Computed values

KYCu2P2 (space group P-3m1)
functional: DFT-r2SCAN
unit cell volume: 120.4 Å³
number of formula units Z: 1

WMo (space group No. 65)
functional: AM05
unit-cell volume: 62.18 Å³
number of formula units Z: 2